Calculations on orthorhombic Ca2IrCuAl4 (Amm2) with r2SCAN yield an E_hull of 17 meV per atom, a cohesive energy of 4.26 eV/atom, a density of states at the Fermi level of 0.38 per eV per atom, a bare Sommerfeld coefficient of 7.28 mJ/(mol K²), a crystallographic density Dx of 4.72 g/cc and a DFT+SOC formation energy of -0.566 eV/atom.

With PBEsol+DMFT, we obtain for tetragonal Ti12Cu3Ni (I4/mmm) a Sommerfeld coefficient of 36.24 mJ/(mol K²).

Calculations on glassy Ti0.57Si0.29Ta0.14Ox with r2SCAN+rVV10 (remark: a learned potential made the glass) yield a S_vib at T = 300 K of 2.04 k_B per atom and an energy of zero-point motion of 83.0 meV per atom.

With r2SCAN, harmonic, we obtain for hexagonal LiBeP (P63/mmc) a high-to-low edge ratio of the lowest-lying vibrational band gap at the r2SCAN level (1 if no gap opens) of 1.59, a ZPVE (r²SCAN) of 63.0 meV per atom and a phonon entropy at 298 K calculated with r2SCAN of 59.1 J/(mol K).

With r2SCAN, we obtain for cubic perovskite YRh3B an E_hull of 0.0 meV per atom, a cohesive energy of 6.15 eV/atom, a density of states at the Fermi level of 0.60 per eV per atom, a bare Sommerfeld coefficient of 7.10 mJ/(mol K²) and a crystallographic density Dx of 9.32 g/cc.

With r2SCAN, we obtain for tetragonal Ti3WRh2 (P4/mmm) an E_hull of 27 meV per atom, a cohesive energy of 6.08 eV/atom, a density of states at the Fermi level of 0.59 per eV per atom, a bare Sommerfeld coefficient of 8.28 mJ/(mol K²), a crystallographic density Dx of 9.77 g/cc and a DFT+SOC formation energy of -0.589 eV/atom.

Calculations on glassy Zn0.62W0.2Ga0.18Ox with r2SCAN+rVV10 (remark: a learned potential made the glass) yield a S_vib at T = 300 K of 2.71 k_B per atom and an energy of zero-point motion of 65.6 meV per atom.

With r2SCAN+rVV10, we obtain for cubic LaY6Te8 (Fm-3m) an E_hull of 31 meV per atom, a cohesive energy of 5.00 eV/atom, a density of states at the Fermi level of 0.38 per eV per atom, a bare Sommerfeld coefficient of 13.7 mJ/(mol K²), a crystallographic density Dx of 6.08 g/cc and a DFT+SOC formation energy of -1.636 eV/atom.